DFT results

According to a dielectric-dependent hybrid + spin-orbit coupling, Sr0.5Pb0.5ZrO3/PbZrO3 on Sr0.5Pb0.5ZrO3(001) (remark: this method failed a lab check: barrier for electrons) has an Ec(PbZrO3) - Ec(Sr0.5Pb0.5ZrO3) of -0.817 eV.
At the HSE06 + spin-orbit coupling level, the In0.0625Ga0.9375As0.5625Sb0.4375–In0.125Al0.75Ga0.125As0.6875Sb0.3125 heterointerface on a (001) InP substrate shows an Ec(In0.125Al0.75Ga0.125As0.6875Sb0.3125) - Ec(In0.0625Ga0.9375As0.5625Sb0.4375) of 0.512 eV, an Ev(In0.0625Ga0.9375As0.5625Sb0.4375) - Ev(In0.125Al0.75Ga0.125As0.6875Sb0.3125) of 0.450 eV, a computed energy gap of In0.0625Ga0.9375As0.5625Sb0.4375 of 0.648 eV and a computed energy gap of In0.125Al0.75Ga0.125As0.6875Sb0.3125 of 1.61 eV.